wurtzite AsGa; GGA-PBEsol; volume of the conventional unit cell 90.65 Å³; number of atoms in the cell 4
orthorhombic C2GeSi (No. 31); HSE; volume of the conventional unit cell 92.36 Å³; number of formula units Z 2
tetragonal BiGeSbTe4 (No. 119); GGA-PBE; volume of the conventional unit cell (Z = 2) 474.5 Å³
Ca2Nb2O7 (C2/m); r²SCAN; volume of the conventional unit cell 351.8 Å³; number of formula units Z 2